DFT results

At the HSE06 + spin-orbit coupling level, electrons in Ba2TeO5 (C2/c) shows a maximum PF/τ at 300 K of 2.9 ×10¹⁰ W/(m K² s), a maximum PF/τ at 600 K of 7.8 ×10¹⁰ W/(m K² s) and a maximum PF/τ at 900 K of 13 ×10¹⁰ W/(m K² s).
At the r²SCAN + spin-orbit coupling level, electrons in CdGa2SnAs4 (I-42m) (remark: The undoped crystal's own electrons and holes change the coefficient by 10 μV/K or more up to 10¹⁸ per cm³ at 600 K and up to 10¹⁸ at 900 K, and the second set's often at heavier doping and lower temperature too. Those values hang on the gap, and on giving electrons and holes the same relaxation time. r2SCAN usually makes a gap too narrow. HSE06 gives these bands a gap of 0.57 eV) shows a largest ratio of power factor to scattering time at 600 K with a thermopower of at least 100 μV/K in magnitude of 1.7 ×10¹⁰ W/(m K² s) and a largest ratio of power factor to scattering time at 900 K with a thermopower of at least 100 μV/K in magnitude of 4.7 ×10¹⁰ W/(m K² s).
At the HSE06 + spin-orbit coupling level, holes in KGeON (Pca21) shows a maximum PF/τ at 300 K of 7.3 ×10¹⁰ W/(m K² s), a maximum PF/τ at 600 K of 19 ×10¹⁰ W/(m K² s) and a maximum PF/τ at 900 K of 24 ×10¹⁰ W/(m K² s).
At the r²SCAN + spin-orbit coupling level, electrons in Lu3TlC (Pm-3m) (remark: The undoped crystal's own electrons and holes change the coefficient by 10 μV/K or more up to 10²⁰ per cm³ at 300 K, up to 10²⁰ at 600 K and up to 10²¹ at 900 K, and the second set's often at heavier doping and lower temperature too. Those values hang on the overlap, and on giving electrons and holes the same relaxation time. r2SCAN can close a real gap. HSE06 gives these bands no gap) shows a maximum PF/τ at 300 K of 7.5 ×10¹⁰ W/(m K² s), a maximum PF/τ at 600 K of 13 ×10¹⁰ W/(m K² s) and a maximum PF/τ at 900 K of 28 ×10¹⁰ W/(m K² s).
According to r²SCAN + spin-orbit coupling, holes in Ni2In-type CaF2 (P63/mmc) has a maximum PF/τ at 300 K of 13 ×10¹⁰ W/(m K² s), a maximum PF/τ at 600 K of 33 ×10¹⁰ W/(m K² s) and a maximum PF/τ at 900 K of 43 ×10¹⁰ W/(m K² s).
According to r²SCAN + spin-orbit coupling, holes in Ag3TaTe2Se2 (Cmm2) has a largest ratio of power factor to scattering time at 300 K with a thermopower of at least 100 μV/K in magnitude of 2.8 ×10¹⁰ W/(m K² s) and a largest ratio of power factor to scattering time at 600 K with a thermopower of at least 100 μV/K in magnitude of 21 ×10¹⁰ W/(m K² s).
At the HSE06 + spin-orbit coupling level, holes in AgAlSnTe4 (I-4) shows a largest ratio of power factor to scattering time at 300 K with a thermopower of at least 100 μV/K in magnitude of 2.3 ×10¹⁰ W/(m K² s) and a largest ratio of power factor to scattering time at 600 K with a thermopower of at least 100 μV/K in magnitude of 21 ×10¹⁰ W/(m K² s).
At the HSE06 + spin-orbit coupling level, electrons in C-type lanthanum oxide shows a maximum PF/τ at 900 K of 11 ×10¹⁰ W/(m K² s).
According to HSE06 + spin-orbit coupling, electrons in CaLu2O4 (Fd-3m) has a maximum PF/τ at 300 K of 2.6 ×10¹⁰ W/(m K² s), a maximum PF/τ at 600 K of 7.2 ×10¹⁰ W/(m K² s) and a maximum PF/τ at 900 K of 15 ×10¹⁰ W/(m K² s).
At the r²SCAN + spin-orbit coupling level, holes in AgZnF3 (Pm-3m) shows a maximum PF/τ at 300 K of 39 ×10¹⁰ W/(m K² s), a maximum PF/τ at 600 K of 64 ×10¹⁰ W/(m K² s) and a maximum PF/τ at 900 K of 73 ×10¹⁰ W/(m K² s).
At the HSE06 + spin-orbit coupling level, electrons in AgZn3GaS5 (P1) shows a maximum PF/τ at 300 K of 1.8 ×10¹⁰ W/(m K² s), a maximum PF/τ at 600 K of 5.0 ×10¹⁰ W/(m K² s) and a maximum PF/τ at 900 K of 8.8 ×10¹⁰ W/(m K² s).
At the r²SCAN + spin-orbit coupling level, holes in LiSi2N3 (Cmc21) shows a maximum PF/τ at 300 K of 20 ×10¹⁰ W/(m K² s), a maximum PF/τ at 600 K of 44 ×10¹⁰ W/(m K² s) and a maximum PF/τ at 900 K of 61 ×10¹⁰ W/(m K² s).